Calculated properties

## Cu3TiS4 in P-43m
r2SCAN meta-GGA results
average Bader charge of Cu: 0.62 e
average Bader charge of Ti: 1.77 e
average Bader charge of S: -0.91 e